r2SCAN meta-GGA predicts that AuPd2IrBa6 (space group #146) has a theoretical band gap with SOC of 0.00 eV. r2SCAN meta-GGA gives GaF3 (space group R-3c) (at 600 K) an ω at 50% κph accumulation of 83 cm⁻¹ and an ω at 90% κph accumulation of 276 cm⁻¹. r2SCAN+U predicts that NpV2PoO8 (space group Cm) has a mass density of 6.52 g/cm^3. r2SCAN+rVV10 gives DyCsS2 (space group #194) a C11 of 86.3 GPa, a C12 of 29.1 GPa, a C13 of 27.1 GPa, a C33 of 95.2 GPa and a C44 of 27.1 GPa.